* Y2NiReO6 (P2_1/c, No. 14): r2SCAN crystal density 7.49 g/cm³, energy above the convex hull of competing phases 55 meV atom⁻¹, cohesive energy of the solid 6.40 eV/atom
* Hf6RuBi2 (P-62m, No. 189): r2SCAN crystal density 13.44 g/cm³, energy above the convex hull of competing phases 22 meV atom⁻¹, cohesive energy of the solid 5.76 eV/atom, DOS(E_F) 0.60 per eV per atom
* AgCrP2S6 (P2/c): r2SCAN+rVV10 crystal density 3.39 g/cm³, energy above the convex hull of competing phases -29 meV atom⁻¹, cohesive energy of the solid 3.75 eV/atom
* γ′-Pt3Al: r2SCAN+rVV10 crystal density 17.43 g/cm³, energy above the convex hull of competing phases 15 meV atom⁻¹, cohesive energy of the solid 6.19 eV/atom, DOS(E_F) 0.69 per eV per atom; vs lab value: Pt3Al (phase not stated): density = 17.453 g/cm³ (X-ray)
* Cd3Si8C8 (P-3m1, No. 164): r2SCAN crystal density 4.73 g/cm³, energy above the convex hull of competing phases 44 meV atom⁻¹, cohesive energy of the solid 5.55 eV/atom, DOS(E_F) 0.05 per eV per atom
* WICl2 (Cmcm, No. 63): r2SCAN+U+rVV10 crystal density 5.09 g/cm³
* beryllium aluminate (BeAl2O4) (Pnma, No. 62): r2SCAN crystal density 3.71 g/cm³, energy above the convex hull of competing phases -17 meV atom⁻¹, cohesive energy of the solid 6.42 eV/atom; vs lab value: density = 3.6997 g/cm³ (chrysoberyl, orthorhombic, X-ray)
* ThInPo (P-3m1): r2SCAN crystal density 8.47 g/cm³, energy above the convex hull of competing phases 67 meV atom⁻¹, cohesive energy of the solid 4.23 eV/atom, DOS(E_F) 0.11 per eV per atom